DFT results

r2SCAN run on CuAl (space group Pnma) (remark: without LO-TO splitting) finished: maximum zone-center phonon frequency (no LO-TO splitting) = 356 cm^-1